formula; space group; theory; mixing enthalpy with respect to C2/m PdSnS4 and C2/m PtSnS4 [meV atom⁻¹]
PdPtSn2S8; P-1; DFT (LDA); 0.208